Simulation summary

[r2SCAN] Mg4Zn3O7 [R-3m]: unit cell volume (hexagonal axes) = 397.9 Å³, number of atoms in the cell = 42
[vdW-DF3-opt2] 2H-WSe2 [P63/mmc]: unit cell volume = 122.6 Å³, number of formula units Z = 2, volume per atom = 20.44 Å³
[r2SCAN] PbMgSSe [Pmm2]: unit cell volume (4 atoms) = 121.7 Å³
[SevenNet-0 (machine-learned potential)] SrPtSb [P63/mmc]: unit cell volume (Z = 2) = 166.4 Å³
[PET-OMat-S (machine-learned potential)] Pt3PdGeSi3 [Pm]: unit cell volume = 125.2 Å³, number of formula units Z = 1, volume per atom = 15.65 Å³
[PBEsol] Ga2AlAsSb2 [Imm2]: unit cell volume (12 atoms) = 319.5 Å³
[PBEsol] SrCaAg4Ge2S8 [P222]: unit cell volume = 342.0 Å³, number of atoms in the cell = 16
[r2SCAN] NaSb2F7·H2O [P21/c]: unit cell volume (Z = 4) = 678.6 Å³
[GFN1-xTB (tight binding)] InGa3P2As2 [Fmm2]: unit cell volume = 754.7 Å³, number of formula units Z = 4
[BEEF-vdW] YZnGa5 [P4/mmm]: unit cell volume (Z = 1) = 139.9 Å³
[r2SCAN] VMo3N4 [P2/m]: unit cell volume (8 atoms) = 77.44 Å³
[PET-OMat-S (machine-learned potential)] InAlAsBi [Pmm2]: unit cell volume = 125.1 Å³, number of formula units Z = 1
[PET-OMAD-S (machine-learned potential)] V2CN [R-3m]: unit cell volume (hexagonal axes) = 103.1 Å³, number of formula units Z = 3
[PET-OMat-S (machine-learned potential)] YIn2GaO6 [P-6m2]: unit cell volume (Z = 1) = 135.6 Å³, volume per atom = 13.56 Å³
[r2SCAN] Mg2Au2Ga [P4/mbm]: unit cell volume = 185.2 Å³, number of formula units Z = 2, volume per atom = 18.52 Å³
[LDA] Bi2SeTe2 [C2/m]: unit cell volume (20 atoms) = 608.6 Å³, volume per atom = 30.43 Å³
[r2SCAN] Zr48CoSi15 [P1]: unit cell volume = 1321 Å³, number of formula units Z = 1
[r²SCAN+U] LiNi3Si2O8 [R-3m]: unit cell volume (hexagonal axes, Z = 3) = 380.5 Å³
[PBEsol] RbNaH2 [P4/mmm]: unit cell volume = 83.44 Å³, number of atoms in the cell = 4
[r2SCAN] Zr2AuSb3 [P-4m2]: unit cell volume (6 atoms) = 138.7 Å³, volume per atom = 23.12 Å³
[PBEsol] In3P2Sb [C222]: unit cell volume = 689.0 Å³, number of formula units Z = 4, volume per atom = 28.71 Å³
[rigid-ion Morse (force field)] BaAl2ZrO6 [I-42m]: unit cell volume = 216.6 Å³, number of atoms in the cell = 20
[PBEsol] CaAg2GeSSe3 [P1]: unit cell volume = 186.3 Å³, number of atoms in the cell = 8
[PBEsol] Mo2Ga [I4/mmm]: unit cell volume = 90.07 Å³, number of atoms in the cell = 6